Calculated properties

Formula & Space group & Method & Result & lab value \\
\hline
PaScGe2O8 & I-4m2 & HSE06 & calculated direct gap E_g^dir 5.12 eV; calculated E_g (with SOC) 4.75 eV; calculated min. direct gap (incl. SOC) 4.83 eV & - \\
monoclinic gallium oxide & - & HSE06 & calculated direct gap E_g^dir 4.17 eV; mass density 5.91 g/cc; signed distance to the hull of all other phases (positive above) -315 meV per atom & smallest direct gap 4.9 eV (β, ARPES), density 5.95 g/cm³ (β) \\
Ac5U2S12 & C2/m & HSE06 & calculated direct gap E_g^dir 0.34 eV & - \\
CsLuFeO3 & Cmcm & r²SCAN+U & calculated direct gap E_g^dir 1.92 eV & - \\
C10H16ClNO4 & P21/m & r²SCAN+rVV10 & calculated direct gap E_g^dir 4.51 eV & - \\
SnSc2O4 & Pnma & B3LYP & calculated direct gap E_g^dir 3.88 eV; calculated E_g (with SOC) 3.74 eV; mass density 4.88 g/cc; signed distance to the hull of all other phases (positive above) 193 meV per atom & - \\
chromium vanadate & C2/m & HSE06 & calculated direct gap E_g^dir 2.61 eV & - \\
BiAg2RbCl6 & R3 & HSE06 & calculated direct gap E_g^dir 3.91 eV; calculated E_g (with SOC) 2.91 eV; calculated min. direct gap (incl. SOC) 2.96 eV & - \\
Ta4In2O11 & R-3c & HSE06 & calculated direct gap E_g^dir 2.11 eV; calculated E_g (with SOC) 1.64 eV; mass density 8.77 g/cc; signed distance to the hull of all other phases (positive above) 73 meV per atom & - \\
YLi2SbS4 & Imma & HSE06 & calculated direct gap E_g^dir 2.57 eV; calculated E_g (with SOC) 2.10 eV; calculated min. direct gap (incl. SOC) 2.56 eV & - \\
Mg2BaCsF7 & P4/mmm & HSE06 & calculated direct gap E_g^dir 8.47 eV; calculated E_g (with SOC) 8.37 eV & - \\
Be2Si2As3P & C2 & HSE06 & calculated direct gap E_g^dir 1.67 eV & - \\